We ran PBE on hexagonal Rb₆PAs [P6̄m2] and found that its unit-cell volume is 348.7 Å³, its number of formula units Z is 1 and its volume per atom is 43.59 Å³.